DFT results

HgMgTh in #189 by r²SCAN => energy above the hull (EAH) 0.0 meV atom⁻¹, E_coh per atom 3.02 eV per atom, density of states at the Fermi energy 0.21 per eV per atom, bare linear specific-heat coefficient γ_b 1.50 mJ/(mol K²), ρ 9.82 g/cm3, DFT+SOC formation energy -0.379 eV per atom
AlFe5 in #65 by r²SCAN => energy above the hull (EAH) 32 meV atom⁻¹, E_coh per atom 4.59 eV per atom, density of states at the Fermi energy 0.53 per eV per atom, bare linear specific-heat coefficient γ_b 7.44 mJ/(mol K²), ρ 7.05 g/cm3
Ga2ZnIrSc4 in #166 by r²SCAN => energy above the hull (EAH) 22 meV atom⁻¹, E_coh per atom 4.52 eV per atom, density of states at the Fermi energy 0.42 per eV per atom, bare linear specific-heat coefficient γ_b 7.84 mJ/(mol K²), ρ 6.65 g/cm3, DFT+SOC formation energy -0.719 eV per atom
La6Mg2CO in Fm-3m by r²SCAN => energy above the hull (EAH) 0.0 meV atom⁻¹, E_coh per atom 4.50 eV per atom, density of states at the Fermi energy 0.88 per eV per atom, bare linear specific-heat coefficient γ_b 20.8 mJ/(mol K²), ρ 5.32 g/cm3
Ti2CoIr in Fm-3m by r²SCAN => energy above the hull (EAH) 0.0 meV atom⁻¹, E_coh per atom 6.04 eV per atom, density of states at the Fermi energy 0.58 per eV per atom, bare linear specific-heat coefficient γ_b 5.48 mJ/(mol K²), ρ 10.12 g/cm3, DFT+SOC formation energy -0.736 eV per atom
CaNi2Zn5 in Immm by r²SCAN => energy above the hull (EAH) 104 meV atom⁻¹, E_coh per atom 2.53 eV per atom, density of states at the Fermi energy 0.45 per eV per atom, bare linear specific-heat coefficient γ_b 8.40 mJ/(mol K²), ρ 6.28 g/cm3
Fe3MnW2 in #166 by r²SCAN => energy above the hull (EAH) 145 meV atom⁻¹, E_coh per atom 5.38 eV per atom, density of states at the Fermi energy 0.76 per eV per atom, bare linear specific-heat coefficient γ_b 10.74 mJ/(mol K²), ρ 12.72 g/cm3, DFT+SOC formation energy 0.153 eV per atom
PtGaO2 in R-3m by r²SCAN => energy above the hull (EAH) 32 meV atom⁻¹, E_coh per atom 4.95 eV per atom, density of states at the Fermi energy 0.12 per eV per atom, bare linear specific-heat coefficient γ_b 1.08 mJ/(mol K²), ρ 11 g/cm3, DFT+SOC formation energy -1.393 eV per atom
Sn2PtHf6 in #189 by r²SCAN => energy above the hull (EAH) 0.0 meV atom⁻¹, E_coh per atom 6.16 eV per atom, density of states at the Fermi energy 0.59 per eV per atom, bare linear specific-heat coefficient γ_b 12.51 mJ/(mol K²), ρ 13.04 g/cm3, DFT+SOC formation energy -0.568 eV per atom
Sn2Zn2Ni3 in #160 by r²SCAN => energy above the hull (EAH) 30 meV atom⁻¹, E_coh per atom 3.53 eV per atom, density of states at the Fermi energy 0.47 per eV per atom, bare linear specific-heat coefficient γ_b 7.70 mJ/(mol K²), ρ 8.70 g/cm3, DFT+SOC formation energy -0.186 eV per atom
Hf2PuNa3Te6 in #12 by r²SCAN+rVV10 => energy above the hull (EAH) 27 meV atom⁻¹, E_coh per atom 4.07 eV per atom, density of states at the Fermi energy 0.33 per eV per atom, bare linear specific-heat coefficient γ_b 9.2 mJ/(mol K²), ρ 6.83 g/cm3, DFT+SOC formation energy -1.089 eV per atom
AuNi2Sc in #123 by r²SCAN => energy above the hull (EAH) 63 meV atom⁻¹, E_coh per atom 4.67 eV per atom, density of states at the Fermi energy 0.20 per eV per atom, bare linear specific-heat coefficient γ_b 1.84 mJ/(mol K²), ρ 10.59 g/cm3, DFT+SOC formation energy -0.501 eV per atom
V6RuSi in Pm-3 by r²SCAN => energy above the hull (EAH) 33 meV atom⁻¹, E_coh per atom 5.27 eV per atom, density of states at the Fermi energy 0.76 per eV per atom, bare linear specific-heat coefficient γ_b 14.32 mJ/(mol K²), ρ 6.91 g/cm3
Al8W2V in #12 by r²SCAN => energy above the hull (EAH) 19 meV atom⁻¹, E_coh per atom 4.71 eV per atom, density of states at the Fermi energy 0.36 per eV per atom, bare linear specific-heat coefficient γ_b 9.2 mJ/(mol K²), ρ 6.49 g/cm3, DFT+SOC formation energy -0.218 eV per atom
Au3Ca5 in #193 by r²SCAN => energy above the hull (EAH) 28 meV atom⁻¹, E_coh per atom 3.27 eV per atom, density of states at the Fermi energy 0.60 per eV per atom, bare linear specific-heat coefficient γ_b 11.36 mJ/(mol K²), ρ 5.90 g/cm3, DFT+SOC formation energy -0.698 eV per atom
Sr2Pd2Cu in Immm by r²SCAN => energy above the hull (EAH) 0.0 meV atom⁻¹, E_coh per atom 3.62 eV per atom, density of states at the Fermi energy 0.31 per eV per atom, bare linear specific-heat coefficient γ_b 3.65 mJ/(mol K²), ρ 6.48 g/cm3
AgBa in #63 by r²SCAN => energy above the hull (EAH) 5 meV atom⁻¹, E_coh per atom 2.71 eV per atom, density of states at the Fermi energy 0.75 per eV per atom, bare linear specific-heat coefficient γ_b 3.54 mJ/(mol K²), ρ 5.59 g/cm3; vs lab value: AgBa (FeB type, Pnma): density 5.68 g/cm³ (X-ray diffraction)
OsAlCoO6 in #163 by r²SCAN+U => energy above the hull (EAH) 97 meV atom⁻¹, density of states at the Fermi energy 0.06 per eV per atom, bare linear specific-heat coefficient γ_b 1.17 mJ/(mol K²), ρ 6.80 g/cm3, DFT+SOC formation energy -1.745 eV per atom
PdCo2Zr2 in #127 by r²SCAN => energy above the hull (EAH) 85 meV atom⁻¹, E_coh per atom 5.35 eV per atom, density of states at the Fermi energy 0.60 per eV per atom, bare linear specific-heat coefficient γ_b 7.05 mJ/(mol K²), ρ 8.44 g/cm3
MnPt5Au2 in I4/mmm by r²SCAN => energy above the hull (EAH) 40 meV atom⁻¹, E_coh per atom 5.04 eV per atom, density of states at the Fermi energy 0.62 per eV per atom, bare linear specific-heat coefficient γ_b 11.68 mJ/(mol K²), ρ 18.83 g/cm3, DFT+SOC formation energy -0.216 eV per atom
Y2NiPd3Ge4 in P-4m2 by r²SCAN => energy above the hull (EAH) 59 meV atom⁻¹, E_coh per atom 4.82 eV per atom, density of states at the Fermi energy 0.55 per eV per atom, bare linear specific-heat coefficient γ_b 12.9 mJ/(mol K²), ρ 7.90 g/cm3
BaNi in Cmcm by r²SCAN => energy above the hull (EAH) 94 meV atom⁻¹, E_coh per atom 3.27 eV per atom, density of states at the Fermi energy 0.52 per eV per atom, bare linear specific-heat coefficient γ_b 2.44 mJ/(mol K²), ρ 4.86 g/cm3
InNi2Ca in #51 by r²SCAN => energy above the hull (EAH) 7 meV atom⁻¹, E_coh per atom 3.73 eV per atom, density of states at the Fermi energy 0.68 per eV per atom, bare linear specific-heat coefficient γ_b 6.44 mJ/(mol K²), ρ 6.31 g/cm3
CrRu4Ga3 in I4/mmm by r²SCAN => energy above the hull (EAH) 2 meV atom⁻¹, E_coh per atom 4.92 eV per atom, density of states at the Fermi energy 0.82 per eV per atom, bare linear specific-heat coefficient γ_b 15.36 mJ/(mol K²), ρ 10.27 g/cm3